DFT results

* Dy<sub>3</sub>Ni<sub>7</sub>B<sub>2</sub> in #194: r2SCAN mean Bader charge on dysprosium atoms 1.40 e, mean Bader charge on nickel atoms -0.50 e, mean Bader charge on boron atoms -0.35 e
* Sr3Au8Bi in R3m: r2SCAN mean Bader charge on strontium atoms 1.42 e, mean Bader charge on gold atoms -0.52 e, mean Bader charge on bismuth atoms -0.10 e
* Mn<sub>2</sub>AlSi in #139: r2SCAN mean Bader charge on manganese atoms -0.06 e, mean Bader charge on aluminum atoms 1.46 e, mean Bader charge on silicon atoms -1.34 e
* Sc<sub>4</sub>Ni<sub>3</sub>Pt in #166: r2SCAN mean Bader charge on scandium atoms 1.54 e, mean Bader charge on nickel atoms -1.35 e, mean Bader charge on platinum atoms -2.11 e
* RaHgAs2O7 in P-1: r2SCAN mean Bader charge on radium atoms 1.74 e, mean Bader charge on mercury atoms 1.19 e, mean Bader charge on arsenic atoms 2.79 e, mean Bader charge on oxygen atoms -1.21 e
* Pd<sub>4</sub>Pt<sub>3</sub>Cu<sub>2</sub> in #12: r2SCAN mean Bader charge on palladium atoms 0.01 e, mean Bader charge on platinum atoms -0.24 e, mean Bader charge on copper atoms 0.34 e
* NaLi<sub>2</sub>Bi<sub>3</sub>S<sub>6</sub> in #12: r2SCAN mean Bader charge on sodium atoms 0.86 e, mean Bader charge on lithium atoms 0.91 e, mean Bader charge on bismuth atoms 1.37 e, mean Bader charge on sulfur atoms -1.13 e
* Y<sub>2</sub>Ta<sub>4</sub>Ga<sub>3</sub>N<sub>3</sub> in #15: r2SCAN mean Bader charge on yttrium atoms 1.60 e, mean Bader charge on tantalum atoms 1.24 e, mean Bader charge on gallium atoms -0.88 e, mean Bader charge on nitrogen atoms -1.84 e
* FrCl3 in Pnma: r2SCAN+rVV10 mean Bader charge on francium atoms 0.89 e, mean Bader charge on chlorine atoms -0.30 e
* As<sub>8</sub>Se<sub>3</sub> in #166: r2SCAN+rVV10 mean Bader charge on arsenic atoms 0.16 e, mean Bader charge on selenium atoms -0.41 e
* Ba<sub>2</sub>Ag<sub>5</sub>CmS<sub>6</sub> in #12: r2SCAN mean Bader charge on silver atoms 0.34 e, mean Bader charge on barium atoms 1.49 e, mean net Bader charge per curium atom 1.84 e, mean Bader charge on sulfur atoms -1.09 e
* Sr<sub>2</sub>Ni<sub>2</sub>GeN in #71: r2SCAN mean Bader charge on strontium atoms 1.36 e, mean Bader charge on nickel atoms -0.23 e, mean Bader charge on germanium atoms -0.76 e, mean Bader charge on nitrogen atoms -1.51 e